Calculated properties

| crystal | space group | case | method | remark | surface energy [J/m2] |
|---|---|---|---|---|---|
| PtHf3N | No. 62 | (010) facet | r2SCAN | - | 2.28 |
| LiMoOBrF4 | P1 | (1-10) surface | r2SCAN+rVV10 | - | 0.24 |
| orthorhombic NbCaO3 | - | (012) facet | r2SCAN | perhaps lowered by a distortion | 1.29 |
| LaPt2Si2 | P4/nmm | (101) surface, ending in half a plane of La over PtSi | r2SCAN | - | 1.42 |